First-principles data

| formula | space group | functional | result |
|---|---|---|---|
| MgCd7Te8 | I-42m | DFT-r2SCAN | unit cell volume 1122 Å³; number of formula units Z 2 |
| Na2CuRhCl6 | R3 | DFT-r2SCAN | unit cell volume (hexagonal axes, Z = 3) 623.4 Å³; volume per atom 20.78 Å³ |
| NbMo2CrN4 | P-6m2 | MACE-MPA-0 (machine-learned potential) | unit cell volume 79.14 Å³; number of atoms in the cell 8 |
| Au2WSe | R-3m | DFT-PBEsol | volume of the unit cell (hexagonal axes) 233.9 Å³; number of formula units Z 3 |